- BaAgGe₃ [I4mm]: PBEsol volume of the unit cell (10 atoms) 222.5 Å³
- Sc₄AsP₂Se [P4/mmm]: MS1 volume of the unit cell 158.9 Å³, number of formula units Z 1
- Pd₃PtCu₄ [Im-3m]: MACE-MPA-0 (machine-learned potential) volume of the unit cell (16 atoms) 220.6 Å³
- Ti₂TaRu₃ [P4/mmm]: LDA volume of the unit cell 85.58 Å³, number of formula units Z 1, volume per atom 14.26 Å³
- CsRbLi4Sb2 [Pmm2]: SevenNet-l3i5+D3(BJ) (machine-learned potential) (remark: doubtful: it relaxed to a cell whose proportions differ from the given one's by over 8%) volume of the unit cell (8 atoms) 231.7 Å³
- zinc-blende GeC: PBEsol volume of the unit cell (8 atoms) 95.05 Å³
- BaSr₃Ti₄O₁₂ [P4/mmm]: PBEsol volume of the unit cell 239.3 Å³, number of atoms in the cell 20
- Ba2SrY3Ag3Al3 [Imm2]: r2SCAN volume of the unit cell 677.5 Å³, number of atoms in the cell 24